When NbSe2Cl2 [P-1] is calculated with r²SCAN, the high-frequency dielectric constant is 5.67.

We ran r²SCAN on VTi2H7 [Cmcm] and found that its volumetric mass density is 4.08 g/cm3, its cohesive energy per atom is 3.38 eV/atom and its density of states at the Fermi level is 0.281 per eV per atom.

When AgNCO [R3m] (with the lattice vectors of NaNCO) is calculated with r²SCAN, the CBM effective mass is 0.63 m₀.

We ran r²SCAN+U+rVV10 on TcVBr6 [P-31m] and found that its maximum atomic magnetic moment μ_max is 2.30 μB, its magnetic polarization J is 0.00 T and its magnetic energy difference ΔE = E_other − EFM (lowest-energy other order) is -125.9 meV per magnetic atom.